DFT results

mBJ run on In4SiO8 in C2/m, #12 finished: mean electron effective mass = 0.35 m_e
r2SCAN+U+rVV10 run on AgFeBr4 (silver iron bromide) in P-42c, #112 finished: energy above hull = 40 meV/atom, density = 4.27 g/cm³
r2SCAN+rVV10 run on Cu3Sn(100) grown on Gd3GaO6(110) finished: shortest distance across = 2.07 Å, interface dipole = 1.65 eV
r2SCAN and HSE06 run on KCoAu3(CN)6 in P312, #149 finished: highest polar longitudinal frequency = 2213 cm-1
DFT (r2SCAN) run on Zr6MnTe2 (zirconium manganese telluride) in P-62m, #189 finished: states at Fermi level with spin-orbit coupling = 0.59 per eV per atom
r2SCAN+rVV10 shifted to the HSE06 gap run on RbK2TaSe4 (rubidium potassium tantalum selenide) in I-42m, #121 finished: refractive index at long wavelengths = 2.14, electronic permittivity = 4.56, refractive index at 589 nm = 2.29, birefringence at long wavelengths = 0.002, birefringence at 589 nm = 0.003, Abbe number = 8.0
DFT (r2SCAN) run on Sc8C3NS3 in R-3m, #166 finished: bulk modulus = 126 GPa
r2SCAN+rVV10 run on NiPtTe2 (nickel platinum telluride) in P3m1, #156 finished: colour CIELAB (L*) = 79, colour CIELAB (a*) = -6, colour CIELAB (b*) = 23, colour CIELAB (C*) = 24